{"formula": "cubic BaSnO3", "sg": "Pm-3m, no. 221", "xc": "r²SCAN", "cell volume V [Å³]": 70.72, "number of atoms in the cell": 5}
{"formula": "Y2Co2In", "sg": "Immm, no. 71", "xc": "BEEF-vdW", "cell volume V [Å³]": 201.7, "number of formula units Z": 2, "volume per atom [Å³]": 20.17}
{"formula": "TaV2MoS6", "sg": "R3, no. 146", "xc": "GGA-PBE", "remark": "doubtful", "cell volume V (hexagonal axes) [Å³]": 521.3, "number of formula units Z": 3, "volume per atom [Å³]": 17.38}
{"formula": "Si4GeSn3", "sg": "R3", "xc": "MACE-MPA-0 (machine-learned potential)", "cell volume V (hexagonal axes) [Å³]": 569.8, "number of formula units Z": 3, "volume per atom [Å³]": 23.74}
{"formula": "BiTeI", "sg": "P3m1, no. 156", "xc": "AM05", "remark": "it relaxed far from the starting structure", "cell volume V (3 atoms) [Å³]": 171.5}
{"formula": "Zn2FeAlTi2(PO4)6", "sg": "R3", "xc": "r2SCAN+U", "cell volume V (hexagonal axes, 108 atoms) [Å³]": 1277}
{"formula": "CdPb3S2Se2", "sg": "Pmm2, no. 25", "xc": "HISS", "cell volume V (Z = 1) [Å³]": 209.7}
{"formula": "Mg2PbGeO4", "sg": "Cm, no. 8", "xc": "MACE-MPA-0 (machine-learned potential)", "remark": "doubtful: it relaxed to a cell whose proportions differ from the given one's by over 8%", "cell volume V (Z = 2) [Å³]": 241.2}
{"formula": "PtCuAl2", "sg": "P4mm, no. 99", "xc": "GGA-PBEsol", "cell volume V [Å³]": 56.91, "number of atoms in the cell": 4, "volume per atom [Å³]": 14.23}
{"formula": "YInN2", "sg": "P4/mmm", "xc": "GGA-PBEsol", "cell volume V (4 atoms) [Å³]": 54.25}
{"formula": "Li2Pt", "sg": "P63/mmc, no. 194", "xc": "PET-OMat-S (machine-learned potential)", "cell volume V [Å³]": 82.44, "number of formula units Z": 2, "volume per atom [Å³]": 13.74}
{"formula": "Cu2MnZrSe4", "sg": "Fmm2, no. 42", "xc": "HSE", "cell volume V [Å³]": 775.9, "number of formula units Z": 4}
{"formula": "LiEu2Fe2N3", "sg": "C2/c", "xc": "r²SCAN", "cell volume V (32 atoms) [Å³]": 456.6, "volume per atom [Å³]": 14.27}
{"formula": "BiAsO3", "sg": "P21/c, no. 14", "xc": "HSE06+D3", "cell volume V [Å³]": 292.4, "number of formula units Z": 4}
{"formula": "Ba3Fe2O6", "sg": "R-3, no. 148", "xc": "r²SCAN", "cell volume V (hexagonal axes, Z = 9) [Å³]": 1809}
{"formula": "Hg2SeCl2", "sg": "I-4m2, no. 119", "xc": "r2SCAN+rVV10", "cell volume V (Z = 2) [Å³]": 275.7}
{"formula": "PbTiO2Te", "sg": "Pmm2, no. 25", "xc": "rev-vdW-DF2", "cell volume V (Z = 1) [Å³]": 103.4}
{"formula": "Ba5Nb4O15", "sg": "P-3m1, no. 164", "xc": "r²SCAN", "cell volume V (Z = 1) [Å³]": 345.8}
{"formula": "Ag4U3O10", "sg": "Cmmm, no. 65", "xc": "r2SCAN+U", "cell volume V [Å³]": 1114, "number of formula units Z": 4, "volume per atom [Å³]": 16.38}
{"formula": "K2AgI4", "sg": "P21/m", "xc": "r2SCAN+rVV10", "cell volume V (Z = 2) [Å³]": 533.7}
{"formula": "Ti5CN4", "sg": "Immm, no. 71", "xc": "PET-OMat-S (machine-learned potential)", "cell volume V [Å³]": 194.6, "number of formula units Z": 2}
{"formula": "W2MoS4Se2", "sg": "P-6m2, no. 187", "xc": "GFN1-xTB (tight binding)", "remark": "doubtful: it relaxed to a cell whose proportions differ from the given one's by over 8%", "cell volume V [Å³]": 163.1, "number of formula units Z": 1, "volume per atom [Å³]": 18.13}
{"formula": "CoAu3Ni3", "sg": "Imm2", "xc": "EAM (force field)", "cell volume V (14 atoms) [Å³]": 191.5, "volume per atom [Å³]": 13.68}
{"formula": "Pd9CdIn2", "sg": "P-3m1, no. 164", "xc": "HSE12", "cell volume V [Å³]": 192.1, "number of formula units Z": 1, "volume per atom [Å³]": 16.01}
{"formula": "Ag4TeF2", "sg": "I4/mmm, no. 139", "xc": "rev-vdW-DF2", "cell volume V (Z = 2) [Å³]": 329.8}
{"formula": "orthorhombic I", "sg": "Cmce", "xc": "vdW-DF-cx", "cell volume V (8 atoms) [Å³]": 310.7}
{"formula": "Hf2SnSb3", "sg": "Pmn21, no. 31", "xc": "r2SCAN+rVV10", "cell volume V [Å³]": 280.7, "number of atoms in the cell": 12}
{"formula": "Y3TiO6", "sg": "P-62m, no. 189", "xc": "GGA-PBEsol", "cell volume V (10 atoms) [Å³]": 168.0}
{"formula": "W2B", "sg": "I4/m, no. 87", "xc": "GGA-PBEsol", "cell volume V (Z = 4) [Å³]": 145.7}
{"formula": "Cs2KRbTeSe5", "sg": "Cm, no. 8", "xc": "GGA-PBEsol", "cell volume V [Å³]": 682.2, "number of formula units Z": 2, "volume per atom [Å³]": 34.11}
{"formula": "CsPbSF", "sg": "Pmn21", "xc": "r²SCAN", "cell volume V [Å³]": 220.8, "number of atoms in the cell": 8, "volume per atom [Å³]": 27.60}
{"formula": "VW2Si3Ge3", "sg": "Cm, no. 8", "xc": "GGA-PBEsol", "cell volume V [Å³]": 249.9, "number of atoms in the cell": 18}